DFT results

## Mg₂ZnSe₂S (space group Cmc2₁, no. 36), T = 600 K
DFT (r2SCAN) results
lattice thermal conductivity (a): 4.4 W/(m K)
lattice thermal conductivity (b): 4.8 W/(m K)
lattice thermal conductivity (c): 5.0 W/(m K)